Calculated properties

r²SCAN predicts that BaCaAg2 [P4/mmm] has a CIE 1976 lightness of 74, a colour parameter a* of 0.00, a CIELAB yellow-blue coordinate b* of -9 and a CIE 1976 a,b chroma of 9. r²SCAN gives monoclinic PdAu4Sn [C2/m, no. 12] an E_form of -0.1 eV per atom. r²SCAN predicts that triclinic NaLi2VSi4O12 [P-1, no. 2] has a V/N of 11 Å^3/atom. r²SCAN gives monoclinic LiCuV4O12 [C2, no. 5] a magnitude of the Cu quadrupole coupling constant of 2.19 MHz and a highest Cu NQR frequency of 1.14 MHz.